First-principles data

With HSE06, we obtain for IrFeZn$_2$O$_6$ (space group P2$_1$/c) a largest unsigned sphere-projected magnetic moment among iron sites of 3.97 μB, a largest unsigned sphere-projected magnetic moment among iridium sites of 0.82 μB and a largest unsigned sphere-projected magnetic moment among oxygen sites of 0.10 μB.

With optB88-vdW, we obtain for AgPdNb$_4$ (space group Cmmm) a formation energy of -0.09 eV per atom.

Calculations on NiYSb$_2$ (space group P4/nmm) with r²SCAN yield a N(E$_F$) of 0.54 per eV per atom.

With r²SCAN, we obtain for the (110) surface of Ba2SmReO6 (space group Fm-3m) (ending in 2 O over Ba2SmReO2) a surface energy of 1.16 J/m^2.

Calculations on a Ba$_2$Nb$_5$O$_9$(001) (P4/mmm)/SnO$_2$(110) (P4$_2$/mnm) stack with r2SCAN+rVV10 (remark: this method failed a lab check: work of separation) yield a W$_{sep}$ of 1.73 J/m^2.

With SG4, we obtain for W2GaC (space group Cm) a mean atomic volume of 13.0 Å³/atom.

Calculations on Cr$_4$AlCuTe$_8$ (space group F$\bar{4}$3m) with r2SCAN+rVV10 yield a bandgap pressure coefficient α$_P$ of -17.0 meV/GPa, a calculated slope of E$_g$ versus the natural logarithm of volume of 1.05 eV, a calculated rate of change of the minimum vertical gap with the natural logarithm of volume of 1.84 eV, a normalized volume derivative of the magnetic moment, (V/M)(dM/dV) of 0.59 and a K of 61.8 GPa.

Calculations on Co$_5$V$_4$Sb$_5$ (space group I$\bar{4}$) with r²SCAN yield an energy above hull (E$_{hull}$) of 0.0 meV atom⁻¹, a cohesive energy E$_c$ of 4.17 eV per atom, a D$_{calc}$ of 7.85 g/cm³ and a ΔE$_f$ with SOC of -0.233 eV per atom.

Calculations on the (01$\bar{1}$2) surface plane of Chevrel-phase lanthanum molybdenum sulfide with r²SCAN yield a surface energy of 0.71 J/m^2.

With r²SCAN, we obtain for Ti$_2$MnLi$_3$S$_6$ (space group C2/m) an n-type DOS effective mass of 3.6 m_e, an effective conduction band density of states (300 K) of 1.7e+20 cm⁻³, an energy separation to the next conduction band of the same spin of 0.10 eV, a hole effective mass m$_p$* of 2.5 m_e, a density-of-states mass m$_d$* for holes of 6.9 m_e and an effective density of states in the valence band at 300 K of 4.5e+20 cm⁻³.

Calculations on ZrSc$_3$Ag$_3$Te$_8$ (space group R$\bar{3}$m) with HSE06 yield a calculated band gap of 0.62 eV.

Calculations on SnBi$_2$Se$_4$ (space group R$\bar{3}$m) with r2SCAN+rVV10 yield a root-mean-square displacement of Bi along one axis at 0 K of 0.038 Å, a root-mean-square displacement of Sn along one axis at 0 K of 0.045 Å and a root-mean-square displacement of Se along one axis at 0 K of 0.045 Å.